compound & functional & remark & vibrational entropy at 300 K [k_B per atom] & zero-point energy (ZPE) [meV atom⁻¹] \\
\hline
a-Hf₁₉.₈Y₁₇.₅O₅₆.₄N₆.₃ & r2SCAN+rVV10 & a learned potential made the glass & 2.55 & 63.2 \\
a-Al₁₆.₅Si₉.₂Ge₇La₄O₆₃.₂ & r2SCAN+rVV10 & a learned potential made the glass & 1.91 & 88.3 \\
amorphous Ge78Pb22 oxide & r2SCAN+rVV10 & a learned potential made the glass & 2.65 & 72.4 \\
amorphous antimony-selenium (18 at.% Sb and 82 at.% Se) & r2SCAN+rVV10 & a learned potential made the glass & 5.44 & 22.9 \\
amorphous Ni55Co34Ta11 & r2SCAN & a learned potential made the glass; some cells are partly ordered & 3.73 & 35.1 \\
a-Sn₁₁.₃Zn₁₁.₃In₁₀.₉Ge₅.₄O₆₁.₁ & r2SCAN+rVV10 & a learned potential made the glass & 2.57 & 65.3 \\
amorphous Ge43Se36Te21 & r2SCAN+rVV10 & a learned potential made the glass & 5.09 & 24.6 \\
a-Zr₂₁.₄La₁₄.₃O₆₄.₃ & r2SCAN+rVV10 & a learned potential made the glass & 2.63 & 60.4 \\
zirconium-tungsten metallic glass (73 at.% Zr and 27 at.% W) & r2SCAN & a learned potential made the glass & 4.79 & 24.1 \\
amorphous indium-arsenic-sulfur (15 at.% In, 27 at.% As and 58 at.% S) & r2SCAN+rVV10 & a learned potential made the glass & 4.09 & 35.9 \\
a-Si₂₈.₈Ca₉.₆O₅₀.₅N₁₁.₁ & r2SCAN+rVV10 & a learned potential made the glass & 1.78 & 96.6 \\
a-Ta₁₉.₄La₇.₇Al₅.₂O₆₇.₇ & r2SCAN+rVV10 & a learned potential made the glass & 2.45 & 70.8 \\
amorphous Ge30As6Te64 & r2SCAN+rVV10 & a learned potential made the glass & 5.60 & 20.8 \\
a-Hf₂₈.₃Ti₅O₆₆.₇ & r2SCAN+rVV10 & a learned potential made the glass & 2.38 & 68.9 \\
a-Hf₂₁Zr₇.₂La₆.₂O₆₅.₆ & r2SCAN+rVV10 & a learned potential made the glass & 2.55 & 64.5 \\
a-Ga₁₄.₆In₁₄.₁Zn₁₄.₁O₅₇.₂ & r2SCAN+rVV10 & a learned potential made the glass & 2.62 & 63.0 \\
a-Hf₂₂.₆La₁₅O₅₁.₈N₁₀.₆ & r2SCAN+rVV10 & a learned potential made the glass & 2.77 & 60.0 \\
amorphous germanium-tellurium-selenium (45 at.% Ge, 16 at.% Te and 39 at.% Se) & r2SCAN+rVV10 & a learned potential made the glass & 5.03 & 25.0 \\
a-In₁₈Zn₁₀.₄W₆.₁Ga₃.₈O₆₁.₆ & r2SCAN+rVV10 & a learned potential made the glass & 2.68 & 64.1 \\
amorphous Sn49In35Ge16 oxide & r2SCAN+rVV10 & a learned potential made the glass & 2.42 & 68.1 \\
amorphous Al65Si35 oxynitride with 48% N & r2SCAN+rVV10 & a learned potential made the glass & 1.44 & 98.8 \\
amorphous germanium-antimony-selenium (29 at.% Ge, 18 at.% Sb and 53 at.% Se) & r2SCAN+rVV10 & a learned potential made the glass & 5.05 & 25.0 \\
a-Si₃₂.₉B₃.₇O₄₇.₆N₁₅.₉ & r2SCAN+rVV10 & a learned potential made the glass & 1.52 & 109 \\
a-Al₁₅.₃Si₁₃.₈Ba₁₀.₂O₆₀.₇ & r2SCAN+rVV10 & a learned potential made the glass & 2.18 & 86.3 \\